{"compound": "HfSnSi₂O₈", "space_group": "No. 65", "method": "hybrid DFT (HSE06)", "computed max. energy gap near EF [eV]": 4.793, "computed HOMO-LUMO gap [eV]": 4.793}